hexagonal barium aluminum borate difluoride (space group P63/m), n-type carriers by r2SCAN+SOC -> highest power factor over relaxation time (300 K) 9.3 ×10¹⁰ W/(m K² s), highest power factor over relaxation time (600 K) 27 ×10¹⁰ W/(m K² s), highest power factor over relaxation time (900 K) 41 ×10¹⁰ W/(m K² s)
monoclinic BaAgScS3 (space group P21/m), free holes by HSE06+SOC -> highest power factor over relaxation time (300 K) 5.7 ×10¹⁰ W/(m K² s), highest power factor over relaxation time (600 K) 13 ×10¹⁰ W/(m K² s), highest power factor over relaxation time (900 K) 18 ×10¹⁰ W/(m K² s)
tetragonal AgCuHgSiS4 (space group I-4), n-type carriers by HSE06+SOC -> highest power factor over relaxation time (with a coefficient of at least 100 microvolt per K, 300 K) 1.9 ×10¹⁰ W/(m K² s), highest power factor over relaxation time (with a coefficient of at least 100 microvolt per K, 600 K) 5.2 ×10¹⁰ W/(m K² s), highest power factor over relaxation time (with a coefficient of at least 100 microvolt per K, 900 K) 26 ×10¹⁰ W/(m K² s)
AgAs2 (space group P21/c), electrons by HSE06+SOC -> highest power factor over relaxation time (300 K) 21 ×10¹⁰ W/(m K² s), highest power factor over relaxation time (600 K) 53 ×10¹⁰ W/(m K² s), highest power factor over relaxation time (900 K) 80 ×10¹⁰ W/(m K² s)
orthorhombic BaCaGa4O8 (space group Imm2), free holes by HSE06+SOC -> highest power factor over relaxation time (300 K) 10 ×10¹⁰ W/(m K² s), highest power factor over relaxation time (600 K) 17 ×10¹⁰ W/(m K² s), highest power factor over relaxation time (900 K) 19 ×10¹⁰ W/(m K² s)
monoclinic CaNbF7 (space group P21/m), n-type carriers by HSE06+SOC (remark: The electrons are so heavy that they may hop rather than move in bands, which the calculation assumes) -> highest power factor over relaxation time (300 K) 6.9 ×10¹⁰ W/(m K² s), highest power factor over relaxation time (600 K) 5.7 ×10¹⁰ W/(m K² s), highest power factor over relaxation time (900 K) 4.4 ×10¹⁰ W/(m K² s)
orthorhombic ordered Sr0.5Ca1.5Si (space group Pmc21), n-type carriers by r2SCAN+SOC (remark: The undoped crystal's own electrons and holes change the coefficient by 10 μV/K or more up to 10¹⁹ per cm³ at 900 K, and the second set's often at heavier doping and lower temperature too. Those values hang on the gap, and on giving electrons and holes the same relaxation time. r2SCAN usually makes a gap too narrow. HSE06 gives these bands a gap of 0.81 eV) -> highest power factor over relaxation time (with a coefficient of at least 100 microvolt per K, 300 K) 3.2 ×10¹⁰ W/(m K² s), highest power factor over relaxation time (with a coefficient of at least 100 microvolt per K, 600 K) 17 ×10¹⁰ W/(m K² s)
orthorhombic SrYAgSe2S (space group Cmcm), free holes by r2SCAN+SOC -> highest power factor over relaxation time (300 K) 5.7 ×10¹⁰ W/(m K² s), highest power factor over relaxation time (600 K) 20 ×10¹⁰ W/(m K² s), highest power factor over relaxation time (900 K) 35 ×10¹⁰ W/(m K² s)
rhombohedral calcium hafnium oxide (space group R-3), n-type carriers by HSE06+SOC -> highest power factor over relaxation time (with a coefficient of at least 100 microvolt per K, 300 K) 2.8 ×10¹⁰ W/(m K² s)
monoclinic SrZrGe2O7 (space group C2), n-type carriers by HSE06+SOC -> highest power factor over relaxation time (300 K) 2.8 ×10¹⁰ W/(m K² s), highest power factor over relaxation time (600 K) 7.6 ×10¹⁰ W/(m K² s), highest power factor over relaxation time (900 K) 13 ×10¹⁰ W/(m K² s)
tetragonal BaMgAsF (space group P4/nmm), n-type carriers by r2SCAN+SOC -> highest power factor over relaxation time (300 K) 2.9 ×10¹⁰ W/(m K² s), highest power factor over relaxation time (600 K) 8.3 ×10¹⁰ W/(m K² s), highest power factor over relaxation time (900 K) 19 ×10¹⁰ W/(m K² s)
TiFeRhAl (space group F-43m), electrons by HSE06+SOC -> highest power factor over relaxation time (300 K) 44 ×10¹⁰ W/(m K² s), highest power factor over relaxation time (600 K) 81 ×10¹⁰ W/(m K² s), highest power factor over relaxation time (900 K) 110 ×10¹⁰ W/(m K² s)
monoclinic MgZn(SO4)2 (space group P21/c), n-type carriers by HSE06+SOC -> highest power factor over relaxation time (300 K) 3.1 ×10¹⁰ W/(m K² s), highest power factor over relaxation time (600 K) 8.5 ×10¹⁰ W/(m K² s), highest power factor over relaxation time (900 K) 16 ×10¹⁰ W/(m K² s)
orthorhombic Ba2YGaTe5 (space group Cmc21), free holes by r2SCAN+SOC (remark: The undoped crystal's own electrons and holes change the coefficient by 10 μV/K or more up to 10¹⁸ per cm³ at 600 K and up to 10¹⁹ at 900 K, and the second set's often at heavier doping and lower temperature too. Those values, of which some even have their sign reversed, hang on the gap, and on giving electrons and holes the same relaxation time. r2SCAN usually makes a gap too narrow. HSE06 gives these bands a gap of 0.82 eV) -> highest power factor over relaxation time (300 K) 4.1 ×10¹⁰ W/(m K² s), highest power factor over relaxation time (600 K) 11 ×10¹⁰ W/(m K² s), highest power factor over relaxation time (900 K) 16 ×10¹⁰ W/(m K² s)
tetragonal Cu2ZnO4 (space group I41/amd), free holes by r2SCAN+SOC (remark: The undoped crystal's own electrons and holes change the coefficient by 10 μV/K or more up to 10¹⁹ per cm³ at 600 K and up to 10²⁰ at 900 K, and the second set's often at heavier doping and lower temperature too. Those values, of which some even have their sign reversed, hang on the gap, and on giving electrons and holes the same relaxation time. r2SCAN usually makes a gap too narrow. HSE06 gives these bands a gap of 2.26 eV) -> highest power factor over relaxation time (300 K) 39 ×10¹⁰ W/(m K² s), highest power factor over relaxation time (600 K) 54 ×10¹⁰ W/(m K² s), highest power factor over relaxation time (900 K) 58 ×10¹⁰ W/(m K² s)
trigonal Li3TbBi2 (space group P-3m1), free holes by HSE06 -> highest power factor over relaxation time (300 K) 3.7 ×10¹⁰ W/(m K² s), highest power factor over relaxation time (600 K) 13 ×10¹⁰ W/(m K² s), highest power factor over relaxation time (900 K) 26 ×10¹⁰ W/(m K² s)